Calculated properties

With r²SCAN with HSE06 band edges, we obtain for Be incorporated on the Al sublattice (BeAl) in MgAl2S4 in Pnma (4c site (0.41, 0.25, 0.91)) a transition level above valence band (0/-1) of 0.90 eV and a transition level below conduction band (0/-1) of 3.16 eV.
Calculations on Li in an interstitial position (Li_i) in ZrF4 in P21/c with DD-RSH-CAM (remark: further charges may be stable) yield a transition level above valence band (+1/0) of 9.65 eV and a transition level below conduction band (+1/0) of 1.54 eV.
With r²SCAN+rVV10 with HSE06 band edges, we obtain for F on Se's site in BaAg2SnSe4 in I222 a transition level above valence band (+1/0) of 0.03 eV, a transition level below conduction band (+1/0) of 0.84 eV, a transition level above valence band (0/-1) of 0.03 eV and a transition level below conduction band (0/-1) of 0.83 eV.
With r²SCAN+rVV10 with HSE06 band edges, we obtain for an In-on-Cd antisite defect (InCd) in CdIn2GeAs4 in I-42m a transition level above valence band (+1/0) of 0.46 eV and a transition level below conduction band (+1/0) of 0.00 eV.
Calculations on Nb on W's site in Ca2MgWO6 in P21/c with r²SCAN with HSE06 band edges yield a transition level above valence band (+1/0) of 0.83 eV, a transition level below conduction band (+1/0) of 4.01 eV, a transition level above valence band (0/-1) of 1.12 eV and a transition level below conduction band (0/-1) of 3.73 eV.
With HSE06, we obtain for a Ge monovacancy (VGe) in LiGeBO4 in I-4 a transition level above valence band (+4/+3) of 0.06 eV, a transition level below conduction band (+4/+3) of 6.73 eV, a transition level above valence band (+3/+2) of 0.65 eV, a transition level below conduction band (+3/+2) of 6.13 eV, a transition level above valence band (+2/+1) of 2.05 eV and a transition level below conduction band (+2/+1) of 4.73 eV.
Calculations on Cl incorporated on the Se sublattice (ClSe) in OsSbSe in P21/c with r²SCAN with HSE06 band edges yield a transition level above valence band (+1/0) of 1.05 eV, a transition level below conduction band (+1/0) of 0.74 eV, a transition level above valence band (0/-1) of 1.23 eV and a transition level below conduction band (0/-1) of 0.56 eV.
With DD-RSH-CAM, we obtain for In incorporated on the Cd sublattice (InCd) in MgCdSe2 in P-4m2 (remark: further charges may be stable) a transition level above valence band (+1/0) of 3.16 eV and a transition level below conduction band (+1/0) of 0.04 eV.
Calculations on an O monovacancy (VO) in Bi2S6O21 in P-1 (2i position, fractional coordinates 0.23, 0.7, 0.03) with DD-RSH-CAM (remark: further charges may be stable) yield a transition level above valence band (0/-1) of 5.68 eV and a transition level below conduction band (0/-1) of 2.72 eV.
With HSE06, we obtain for Si vacancy in RuSi4P4 in P1 (site 1a at 0.84 0.97 0.69) (remark: further charges may be stable) a transition level above valence band (-2/-3) of 2.00 eV and a transition level below conduction band (-2/-3) of 0.24 eV.
With HSE06, we obtain for interstitial P in InAl3P4 in P-43m (remark: further charges may be stable) a transition level above valence band (+3/+1) of 0.00 eV, a transition level below conduction band (+3/+1) of 2.41 eV, a transition level above valence band (+1/-1) of 1.62 eV and a transition level below conduction band (+1/-1) of 0.79 eV.
Calculations on N incorporated on the O sublattice (NO) in breyite (CaSiO3) in P-1 (2i position, fractional coordinates 0.45, 0.69, 0.86) with HSE06 yield a transition level above valence band (+2/+1) of 0.72 eV, a transition level below conduction band (+2/+1) of 5.88 eV, a transition level above valence band (+1/0) of 1.62 eV, a transition level below conduction band (+1/0) of 4.98 eV, a transition level above valence band (0/-1) of 2.48 eV and a transition level below conduction band (0/-1) of 4.12 eV.
With r²SCAN+rVV10 with HSE06 band edges, we obtain for Zn on In's site in wurtzite InAs in P63mc a transition level above valence band (0/-1) of 0.04 eV and a transition level below conduction band (0/-1) of 0.43 eV. Experimentally, InAs (F-43m) has a defect level above the valence band of 25 meV (for Zn, acceptor) and a defect level above the valence band of 10 meV (for Zn, acceptor).
Calculations on Al incorporated on the Ti sublattice (AlTi) in Nd2Ti2O5S2 in I4/mmm with r²SCAN with HSE06 band edges (remark: 4f levels left out) yield a transition level above valence band (0/-1) of 0.00 eV and a transition level below conduction band (0/-1) of 2.03 eV.
With HSE06, we obtain for Li incorporated on the Cd sublattice (LiCd) in CdZn3Se4 in P-43m (remark: further charges may be stable) a transition level above valence band (+1/-1) of 0.14 eV and a transition level below conduction band (+1/-1) of 1.96 eV.
With r²SCAN+rVV10 with HSE06 band edges, we obtain for Ba vacancy in BaSe3 in P-421m (remark: further charges may be stable) a transition level above valence band (0/-2) of 0.51 eV and a transition level below conduction band (0/-2) of 1.41 eV.
With r²SCAN+rVV10 with HSE06 band edges, we obtain for a Mg monovacancy (VMg) in MgCdTe2 in Cm (Wyckoff site 2a, x = 0.25, y = 0, z = 0.75) (remark: further charges may be stable) a transition level above valence band (-1/-2) of 1.06 eV and a transition level below conduction band (-1/-2) of 1.33 eV.
With r²SCAN+rVV10 with HSE06 band edges, we obtain for Li incorporated on the Sr sublattice (LiSr) in Sr2SnS4 in Ama2 (Wyckoff 4b, (x, y, z) = (0.25, 0.19, 0.46)) (remark: further charges may be stable) a transition level above valence band (+1/-1) of 0.81 eV and a transition level below conduction band (+1/-1) of 2.80 eV.
With r²SCAN with HSE06 band edges, we obtain for Tm on Ti's site in Tm2Ti2O7 in Fd-3m (remark: 4f levels left out) a transition level above valence band (+3/+2) of 0.51 eV and a transition level below conduction band (+3/+2) of 3.90 eV.
With DD-RSH-CAM, we obtain for a Li-on-Sc antisite defect (LiSc) in LiScO2 in I41/amd a transition level above valence band (+2/+1) of 1.80 eV, a transition level below conduction band (+2/+1) of 5.65 eV, a transition level above valence band (-1/-2) of 2.08 eV and a transition level below conduction band (-1/-2) of 5.37 eV.
Calculations on a Ge–C defect pair (GeZr–CO) in monoclinic ZrO2 with HSE06 (remark: some electrons of C_O–Ge_Zr(-4) may be the host's own) yield a transition level above valence band (-2/-4) of 4.83 eV and a transition level below conduction band (-2/-4) of 0.37 eV.
Calculations on Li incorporated on the Zn sublattice (LiZn) in BeZnSi2P4 in I-4 with r²SCAN with HSE06 band edges yield a transition level above valence band (0/-1) of 0.07 eV and a transition level below conduction band (0/-1) of 1.90 eV.
With DD-RSH-CAM, we obtain for a Si monovacancy (VSi) in Ti2Pt2SnSi in Pm (Wyckoff site 1a, x = 0.25, y = 0, z = 0.24) a transition level above valence band (+2/+1) of 0.10 eV, a transition level below conduction band (+2/+1) of 1.12 eV, a transition level above valence band (+1/0) of 0.19 eV, a transition level below conduction band (+1/0) of 1.03 eV, a transition level above valence band (0/-1) of 0.52 eV and a transition level below conduction band (0/-1) of 0.70 eV.
Calculations on a Cl monovacancy (VCl) in ErBi2O4Cl in P4/mmm with HSE06 (remark: 4f levels left out) yield a transition level above valence band (+1/0) of 2.45 eV and a transition level below conduction band (+1/0) of 0.00 eV.